Simulation summary

When ZrAsTe in Immm is calculated with r2SCAN+rVV10, the cell volume V (12 atoms) is 285.4 Å³.
When orthorhombic copper germanate in Pmma is calculated with r2SCAN+D3(BJ) (remark: not the ground state), the cell volume V (10 atoms) is 116.9 Å³.
When rock-salt HfN in Fm-3m is calculated with DFT (PBEsol), the cell volume V is 91.22 Å³ and the number of formula units Z is 4.
When Cr4O8H3 in Pm is calculated with r2SCAN+U, the cell volume V (15 atoms) is 122.4 Å³.
When Bi2Ba2O5 in P21/c is calculated with r2SCAN meta-GGA, the cell volume V is 339.3 Å³, the number of formula units Z is 2 and the volume per atom is 18.85 Å³.
We ran r2SCAN+U on WTeO6 in P-3m1 and found that its cell volume V (Z = 3) is 336.0 Å³.
When LaZr2Ge in Cmcm is calculated with MACE-MPA-0 (machine-learned potential), the cell volume V (16 atoms) is 399.7 Å³.
When Ru2USi2 in I4/mmm is calculated with DFT (PBEsol) (remark: not the ground state), the cell volume V (Z = 2) is 159.3 Å³ and the volume per atom is 15.93 Å³.
When Rh6SrSe8 in R-3 is calculated with r2SCAN meta-GGA, the cell volume V (hexagonal axes, 45 atoms) is 918.5 Å³.
When TiMo2S6 in C2/m is calculated with DFT-LDA, the cell volume V is 301.1 Å³ and the number of atoms in the cell is 18.
We ran DFT (PBEsol) on Nb4TiC4 in I4/m and found that its cell volume V (Z = 2) is 215.7 Å³.
We ran GAM on Zn2Pt4HfMg in P4/mmm and found that its cell volume V is 129.2 Å³, its number of formula units Z is 1 and its volume per atom is 16.15 Å³.